DFT results

STe$_{7}$W$_{4}$ (P3m1, trigonal) by rev-vdW-DF2 -> unit cell volume 292.8 Å³, number of formula units Z 1, volume per atom 24.40 Å³